Simulation summary

Task: estimate the r2SCAN result for Li5Zn2Al2 (space group P-3m1).
Answer: Li–Zn nearest-neighbor distance 2.60 Å, Zn–Al nearest-neighbor distance 2.66 Å and Li–Al nearest-neighbor distance 2.70 Å

Q: What does r²SCAN+rVV10 give for KPuTeCl₂ (space group Cmcm)?
A: The number of 3p electrons per potassium atom in filled states is 6.0, the occupied K 3p band center relative to the Fermi level is -13.82 eV, the number of 6d electrons per plutonium atom in filled states is 2.1, the number of 5f electrons per plutonium atom in filled states is 5.3, the occupied Pu 5f band center relative to the Fermi level is -1.35 eV and the number of 5s electrons per tellurium atom in filled states is 1.6.

Task: estimate the r²SCAN+rVV10 result for the (100) surface of barium magnesium bismuth antimonide (Ba₂MgBiSb) (space group Cmc2₁) (Ba₂MgBiSb termination above Ba₂MgBiSb).
Answer: theoretical surface gap 0.83 eV

Q: What does r²SCAN+rVV10 give for amorphous tin indium silicon gallium oxide (In/(Sn+In+Si+Ga) = 0.2, Si/(Sn+In+Si+Ga) = 0.15, Ga/(Sn+In+Si+Ga) = 0.09) (remark: a learned potential made the glass)?
A: The electronic dielectric constant εel is 3.93 and the static dielectric constant κ is 13.7.

Task: estimate the r2SCAN result for plutonium oxide (Pu₂O₅) (space group C2/c).
Answer: net spin magnetisation including spin-orbit coupling 5.72 μB per formula unit

Q: What does HSE06 give for sodium aluminum osmium oxide (Na₂AlOsO₆) (space group Fm3̄m)?
A: The theoretical energy band gap is 0.00 eV.

Q: What does PBEsol give for intermetallic NiTa₇ (space group P4/mmm) (on the lattice of TiTa7)?
A: The electronic DOS in a window of about ±0.2 eV centered on the Fermi energy is 0.748 states/eV per atom.

Q: What does strained cells' stresses (r²SCAN+rVV10) give for magnesium indium tin arsenide (MgIn₂SnAs₄) (space group I4̄2m)?
A: The longitudinal elastic constant supplied to AMSET is 93 GPa.

Task: estimate the HSE06 result for Sr2Lu2Cu2SeS5 (space group Cm).
Answer: mass per unit volume 5.702 g/cm³, ⟨dNN⟩ 2.518 Å, unit-cell parameter a 13.09 Å, length of lattice vector b 3.932 Å, lattice constant c 10.10 Å and conventional-cell β 91.56 degrees

Q: What does r2SCAN give for strontium niobium oxide (SrNbO₃) (space group Pnma) (at 300 K)?
A: The frequency ω at which the normalized cumulative κL reaches 50% is 146 1/cm and the frequency ω at which the normalized cumulative κL reaches 90% is 391 1/cm.

Q: What does r2SCAN give for intermetallic Ca₃Ag₈ (space group Im3̄m) (remark: In frozen waves, with the same functional and other k-points, the mode nearest to the one at 6 cm⁻¹ lies at 20, so that frequency is doubtful)?
A: The pressure dependence ∂νi/∂P of the highest-frequency vibration is 5.7 cm-1/GPa, the Grüneisen constant of the highest-frequency vibration is 1.78, the lowest mode Grüneisen constant from 50 cm-1 upwards is 0.9 and the bulk modulus is 56 GPa.

Q: What does r²SCAN+U give for Co₃(BO₃)(PO₄) (space group Cm)?
A: The hole effective mass at 11 degrees from the crystallographic a direction is 7.1 m_e, the mh* (∥ b) is 27 m_e and the hole effective mass at 11 degrees from the direction perpendicular to the ab plane is 29 m_e.